SevenNet-0 (machine-learned potential) predicts that SrZrN₂ (R3̄m, no. 166) has a cell volume V (hexagonal axes, 12 atoms) of 178.4 Å³.
r²SCAN+D3(BJ) gives cubic magnesium silicide a unit cell volume of 248.6 Å³, a number of atoms in the cell of 12 and a volume per atom of 20.72 Å³.
PET-OMat-S (machine-learned potential) predicts that CsCd₄P₃ (R3̄m, no. 166) has a unit cell volume (hexagonal axes) of 648.0 Å³ and a number of atoms in the cell of 24.
MACE-MPA-0 (machine-learned potential) predicts that Nb₃C₂ (Pnma, no. 62) has a unit cell volume (20 atoms) of 250.6 Å³.